When a film of V$_3$Sn (111) (Pm-3n) on InSe (0001) (R3m) is calculated with r2SCAN+rVV10, the shortest distance across is 2.39 Å and the interface dipole is -1.21 eV. We ran r2SCAN+rVV10 on a film of BeF$_2$ (10-10) (P3$_1$21) on MgF$_2$ (100) (P4$_2$/mnm) and found that its shortest distance across is 1.59 Å. When a film of TiAl (110) (P4/mmm) on RbTmO$_2$ (0001) (R-3m) is calculated with r2SCAN+rVV10, the shortest distance across is 3.97 Å and the interface dipole is 2.67 eV. When a film of MoP (0001) (P-6m2) on Ba$_3$MgNb$_2$O$_9$ (0001) (P-3m1) is calculated with r2SCAN+rVV10, the shortest distance across is 2.20 Å and the interface dipole is 3.24 eV. We ran r2SCAN+rVV10 on a film of C (110) (Fd-3m) on Cu$_2$O (110) (Pn-3m) and found that its shortest distance across is 1.97 Å. We ran r2SCAN+rVV10 on a film of CuAl$_2$ (110) (I4/mcm) on CdS (110) (F-43m) and found that its shortest distance across is 2.27 Å and its interface dipole is -0.63 eV. We ran r2SCAN+rVV10 on P21/m MoTe2(001) on I4/mmm Cs2HgO2(110) and found that its shortest distance across is 3.69 Å and its interface dipole is 0.91 eV. When Pm-3m PaIr3(100) on I41/amd Mg2NF(001) is calculated with r2SCAN+rVV10, the shortest distance across is 2.15 Å and the interface dipole is 1.76 eV. We ran r2SCAN+rVV10 on a film of CdTe (111)B (F-43m) on GaPO$_4$ (0001) (P3$_1$21) and found that its shortest distance across is 2.19 Å. When a film of YNi$_2$ (111) (Fd-3m) on Zn$_2$SiO$_4$ (21-31) (R-3) is calculated with r2SCAN+rVV10, the shortest distance across is 2.19 Å and the interface dipole is -1.49 eV. When a film of Pd (111) (Fm-3m) on Y$_2$Ti$_2$O$_7$ (110) (Fd-3m) is calculated with r2SCAN+rVV10, the shortest distance across is 2.05 Å and the interface dipole is 1.25 eV. When a film of Pd$_3$S (001) (Cmcm) on HfO$_2$ (100) (P4$_2$/nmc) is calculated with r2SCAN+rVV10, the shortest distance across is 2.13 Å. When a film of Ta$_3$B$_2$ (100) (P4/mbm) on LaAsTe (001) (Pnma) is calculated with r2SCAN+rVV10, the shortest distance across is 2.16 Å and the interface dipole is -0.02 eV. When a film of Rh (111) (Fm-3m) on TiS$_3$ (001) (P2$_1$/m) is calculated with r2SCAN+rVV10, the shortest distance across is 2.29 Å and the interface dipole is 0.218 eV. When a film of TbHg (110) (Pm-3m) on In$_2$O$_3$ (110) (Ia-3) is calculated with r2SCAN+rVV10, the shortest distance across is 2.11 Å and the interface dipole is -0.444 eV. When a film of Al (111) (Fm-3m) on BaMg$_2$Sb$_2$ (0001) (P-3m1), lattice match 3 is calculated with r2SCAN+rVV10, the shortest distance across is 2.78 Å and the interface dipole is 0.498 eV. We ran r2SCAN+rVV10 on a film of Nb (110) (Im-3m) on Ba$_3$In$_2$O$_6$ (001) (I4/mmm) and found that its shortest distance across is 1.96 Å and its interface dipole is 2.21 eV. When P4/mbm V3B2(100) on Fm-3m KBr(100) is calculated with r2SCAN+rVV10, the shortest distance across is 2.54 Å and the interface dipole is 1.71 eV. When a film of Sn (100) (I4$_1$/amd) on CrSi$_2$ (10-10) (P6$_2$22) is calculated with r2SCAN+rVV10, the shortest distance across is 2.59 Å. When a film of LuMg (100) (Pm-3m) on La$_2$Si$_2$O$_7$ (011) (P2$_1$/c) is calculated with r2SCAN+rVV10, the shortest distance across is 2.13 Å and the interface dipole is 3.27 eV. When a film of Zr (0001) (P6$_3$/mmc) on CaS (100) (Fm-3m) is calculated with r2SCAN+rVV10, the shortest distance across is 2.66 Å and the interface dipole is 1.83 eV. When a film of TiSi$_2$ (021) (Cmcm) on MgO (100) (Fm-3m) is calculated with r2SCAN+rVV10, the shortest distance across is 1.82 Å and the interface dipole is 2.07 eV. We ran r2SCAN+rVV10 on a film of La (0001) (P6$_3$/mmc) on ZnF$_2$ (100) (P4$_2$/mnm) and found that its shortest distance across is 2.34 Å and its interface dipole is -0.97 eV. When a film of CaCl$_2$ (110) (Pnnm) on SiO$_2$ (100) (I-42d) is calculated with r2SCAN+rVV10, the shortest distance across is 2.06 Å. We ran r2SCAN+rVV10 on a film of ZrTe (10-10) (P-6m2) on CaMoO$_4$ (001) (I4$_1$/a) and found that its shortest distance across is 3.31 Å and its interface dipole is -0.20 eV. When a film of SiO$_2$ (110) (I-42d) on LaBO$_3$ (101) (Pnma) is calculated with r2SCAN+rVV10, the shortest distance across is 1.68 Å. When Fd-3m LiGa(111) on Fm-3m K2Te(111) is calculated with r2SCAN+rVV10, the shortest distance across is 2.70 Å and the interface dipole is 1.11 eV. When a film of TmAu (100) (Pm-3m) on BP (110) (F-43m) is calculated with r2SCAN+rVV10, the shortest distance across is 2.43 Å and the interface dipole is -1.69 eV. We ran r2SCAN+rVV10 on Fm-3m YB12(110) on Fd-3m La2Zr2O7(110) and found that its shortest distance across is 1.38 Å and its interface dipole is 0.408 eV. We ran r2SCAN+rVV10 on a film of W (100) (Pm-3n) on CdO (100) (Fm-3m) and found that its shortest distance across is 1.95 Å and its interface dipole is 1.50 eV. We ran r2SCAN+rVV10 on a film of Ti (10-10) (P6$_3$/mmc) on SrCaGe (001) (Pnma), lattice match 3 and found that its shortest distance across is 2.58 Å and its interface dipole is 1.40 eV. We ran r2SCAN+rVV10 on a film of TiSb$_2$ (101) (I4/mcm) on SrAgP (10-10) (P6$_3$/mmc) and found that its shortest distance across is 2.39 Å and its interface dipole is 0.68 eV.